{"compound": "HfBeB", "space_group": "P6₃/mmc", "method": "DFT-r2SCAN", "theoretical density [g cm⁻³]": 9.78, "cohesive energy (E_coh) [eV/atom]": 6.10, "electronic density of states at the Fermi level N(EF) [per eV per atom]": 0.32}